DFT results

We ran DFT-r2SCAN on LiScNiSi (F-43m, No. 216) and found that its volume of the unit cell (16 atoms) is 209.4 Å³.
We ran DFT (LDA) on trigonal Se (P3221) and found that its volume of the conventional unit cell is 68.39 Å³, its number of atoms in the cell is 3 and its volume per atom is 22.80 Å³.
We ran PET-MAD-S 1.6 (machine-learned potential) on TaVCN (P4/mmm) and found that its unit cell volume is 39.92 Å³, its number of atoms in the cell is 4 and its volume per atom is 9.979 Å³.
We ran vdW-DF3-opt1 on VCoGe (P63/mmc) and found that its unit cell volume is 72.75 Å³ and its number of formula units Z is 2.
We ran DFT-PBEsol on cadmium metaniobate (Amm2, No. 38) and found that its conventional cell volume (18 atoms) is 349.7 Å³.
We ran DFT-PBEsol on WFe2Zn (P4/mmm, No. 123) and found that its unit cell volume is 49.60 Å³ and its number of atoms in the cell is 4.
We ran DFT-r2SCAN on Gd2N (P-3m1, No. 164) and found that its volume of the conventional unit cell is 67.41 Å³ and its number of formula units Z is 1.
We ran DFT-PBE on γ′-tetracobalt nitride and found that its unit-cell volume is 51.98 Å³, its number of formula units Z is 1 and its volume per atom is 10.40 Å³.
We ran DFT-r2SCAN on Pd2AuIn (P4/mmm, No. 123) and found that its unit cell volume is 66.44 Å³ and its number of atoms in the cell is 4.
When Cd3ZnSe4 (Cmmm, No. 65) is calculated with DFT-PBEsol, the cell volume V is 346.9 Å³, the number of atoms in the cell is 16 and the volume per atom is 21.68 Å³.
We ran DFT-r2SCAN on WFe2ScN (P4/mmm, No. 123) and found that its unit-cell volume (Z = 1) is 65.00 Å³.
We ran GFN1-xTB (tight binding) on TaPd8 (I4/mmm, No. 139) and found that its volume of the conventional unit cell (18 atoms) is 272.4 Å³.
When Hf3ZrN4 (P2/m, No. 10) is calculated with PET-OMAD-S (machine-learned potential), the cell volume (8 atoms) is 91.77 Å³.
When NaCl-type scandium monoselenide is calculated with r²SCAN+rVV10, the unit cell volume (8 atoms) is 161.0 Å³.
When In3Ga3Al2N8 (R3m) is calculated with DFT-r2SCAN, the volume of the unit cell (hexagonal axes, 48 atoms) is 607.5 Å³ and the volume per atom is 12.66 Å³.
When rock-salt cadmium monoxide is calculated with SevenNet-0 (machine-learned potential), the unit-cell volume is 109.5 Å³ and the number of atoms in the cell is 8.
We ran DFT-PBEsol on VRuCoPt (Pmmm, No. 47) and found that its volume of the unit cell (4 atoms) is 50.66 Å³.
We ran r²SCAN+rVV10 on Hf2SSeTe2 (Pm, No. 6) and found that its cell volume is 164.2 Å³, its number of formula units Z is 1 and its volume per atom is 27.36 Å³.
We ran PET-OMat-S (machine-learned potential) on tetragonal magnesium difluoride and found that its cell volume is 68.16 Å³ and its number of atoms in the cell is 6.
We ran DFT-r2SCAN on Ba3CdPu2O9 (P-3m1, No. 164) and found that its cell volume (15 atoms) is 243.8 Å³.
When V6RuPd (Pm-3, No. 200) is calculated with DFT-HSE06, the cell volume V is 106.1 Å³ and the number of formula units Z is 1.
When zinc monoselenide (R3m, No. 160) is calculated with DFT-PBEsol, the unit cell volume (hexagonal axes, 24 atoms) is 536.6 Å³.
We ran HSE06+D3 on ScSbSe3 (P21/m, No. 11) and found that its volume of the conventional unit cell is 265.7 Å³ and its number of atoms in the cell is 10.
We ran DFT-r2SCAN on Ti4CuSnC2 (P-6m2, No. 187) and found that its cell volume V (8 atoms) is 111.1 Å³ and its volume per atom is 13.89 Å³.